Pd2Se3 (space group Pmmn, orthorhombic) / HSE06 hybrid DFT / calculated direct gap E_g^dir 1.02 eV / calculated energy gap including spin-orbit interaction 0.88 eV
GaAl3Sb4 (space group P-43m, cubic) / HSE06 + spin-orbit coupling / intrinsic thermopower at 600 K -302 μV K⁻¹ / intrinsic thermopower at 900 K -183 μV K⁻¹
Zr2At3Cl3 (space group Amm2) / r2SCAN+rVV10 / Zr 4d orbital occupancy per atom 2.7 / occupied Zr 4d band centre relative to the VBM -3.74 eV / At 6p orbital occupancy per atom 5.1 / occupied At 6p band centre relative to the VBM -3.57 eV / Cl 3p orbital occupancy per atom 5.4 / occupied Cl 3p band centre relative to the VBM -5.44 eV
Ba2Cd2As3 (space group C2/m, monoclinic) / r2SCAN+rVV10 / energy above hull (E_hull) 0.0 meV atom⁻¹ / cohesive energy of the solid 3.30 eV per atom / density 6.00 g/cm^3
MgZn2N2 (space group P-3m1, trigonal) / r2SCAN meta-GGA / ε_∞ 7.22 / lowest zone-centre optical mode frequency 146 cm⁻¹ / wavenumber of the highest vibrational mode at the Brillouin zone center with TO–LO splitting 611 cm⁻¹ / average frequency of the IR-active modes 190 cm⁻¹
AlGa3S4I4 (space group Cm, monoclinic) / rVV10 / directional harmonic mean hole mass ⟨1/m_h*⟩⁻¹ 0.784 m0
TaAu (space group Cmcm) / PET-OMat-S (machine-learned potential) / lowest optical-branch frequency at the BZ center (negative for an imaginary mode) 54.90 cm⁻¹
Ca3Pd4P4 (space group Immm, orthorhombic) / r2SCAN meta-GGA / ⟨V_Bader⟩(Ca) 13.1 Å3 / ⟨V_Bader⟩(Pd) 20.0 Å3 / ⟨V_Bader⟩(P) 20.4 Å3
InSe3 (space group P1, triclinic) / r2SCAN+rVV10 / G 9 GPa / Young's modulus 24 GPa
Zr2NiP2 (space group P63/mmc, hexagonal) / r2SCAN meta-GGA (remark: without LO-TO splitting) / maximum zone-center phonon frequency (no LO-TO splitting) 427 cm⁻¹
C15H16O2 (space group P21, monoclinic) / r2SCAN+rVV10 / formation energy -0.13 eV per atom
AgCu(SeO4)2 (space group P-1, triclinic), temp. 300 K / r2SCAN meta-GGA / κ_lat 2.8 W/(m K) / monoisotopic lattice thermal conductivity 2.8 W/(m K) / phonon thermal conductivity for a grain size of 100 nm 2.2 W/(m K) / lattice thermal diffusivity 1.2 mm²/s / ρc_v 2.34 MJ/(m³ K) / specific-heat-weighted anharmonic phonon linewidth in percent of frequency 3.4